Computed values

RuFeSrAs2 in I-4m2, no. 119 by DFT (r2SCAN) => mean field temperature 1170 K, Curie Weiss temperature -851 K, magnon bandwidth 274 meV, fastest magnon speed 99 km/s
L10 TiRh by DFT (r2SCAN) => mean field temperature 108 K, Curie Weiss temperature 70 K, magnon bandwidth 299 meV
SrLaMnSbO$_6$ in Pc by r2SCAN+U => mean field temperature 30 K, Curie Weiss temperature -77 K
NaMnIn$_2$Cl$_5$ in Cmc2$_1$ by r2SCAN+U+rVV10 => mean field temperature 62 K, Curie Weiss temperature -61 K, magnon bandwidth 6.4 meV, fastest magnon speed 3.9 km/s
barium vanadium sulfide in Cc by DFT (r2SCAN) => mean field temperature 142 K, Curie Weiss temperature 141 K
Mg$_2$Mn$_3$O$_8$ in R3m by r2SCAN+U => mean field temperature 126 K, Curie Weiss temperature 125 K
Li$_2$VF$_4$ in Imma by r2SCAN+U => mean field temperature 301 K, Curie Weiss temperature -308 K, magnon bandwidth 51 meV, fastest magnon speed 23 km/s, slowest magnon speed 1.1 km/s
Fr2VCl5 in P4/mmm by r2SCAN+U+rVV10 => mean field temperature 32 K, Curie Weiss temperature -32 K, magnon bandwidth 8.2 meV, fastest magnon speed 6.2 km/s, slowest magnon speed 0.92 km/s